First-principles data

With r2SCAN meta-GGA, we obtain for the (1 1 0) face of monoclinic Ta₁₈PdGe₁₁ [C2] an E_surf of 1.83 J m⁻².
With r2SCAN meta-GGA, we obtain for the (1 2 1) face of tetragonal Fe₂NiB [I-4] an E_surf of 2.62 J m⁻².
Calculations on the (0001) face of rhombohedral scandium(I) chloride (ScCl) [R-3m] with r2SCAN meta-GGA yield an E_surf of 0.03 J m⁻².
Calculations on the (01-12) face of rhombohedral Y₂Co₃Ru [R-3m] with r2SCAN meta-GGA yield an E_surf of 1.76 J m⁻².
Calculations on the (0 1 0) face of orthorhombic SnPtO₄ [Cmmm] (film thickness 13.2 Å) with DFT (PBEsol) yield an E_surf of 1.06 J m⁻².
Calculations on the (101) surface of GeO2 [I-42d] with r2SCAN meta-GGA yield an E_surf of 0.68 J m⁻².
With HSE06 hybrid DFT, we obtain for the (1 1 0) face of tetragonal AgIn₅ [P4/mmm] (film thickness 9.2 Å) (remark: doubtful: it includes the strain energy of another functional's geometry) an E_surf of 0.43 J m⁻².
Calculations on the (0001) face of hexagonal BaAg [P6₃/mmc] with r2SCAN+rVV10 yield an E_surf of 0.29 J m⁻².
With r2SCAN+rVV10, we obtain for the (0 1 0) face of triclinic Cs₈CrO₅(N₃)₃F [P1] (spin-unpolarized) (remark: perhaps lowered by a distortion) an E_surf of 0.28 J m⁻².
Calculations on the (1 7 0) face of orthorhombic LaCu₂Sb₂ [Cmcm] with r2SCAN+rVV10 yield an E_surf of 1.02 J m⁻².
Calculations on the (1 1 0) face of tetragonal CdBeO₂ [I-42d] (top layer O, then CdBe) with r2SCAN meta-GGA yield an E_surf of 1.08 J m⁻².
Calculations on the (2 1 3) face of tetragonal dipotassium acetylide (K₂C₂) [I4₁/acd] with r2SCAN meta-GGA (remark: perhaps lowered by a distortion) yield an E_surf of 0.32 J m⁻².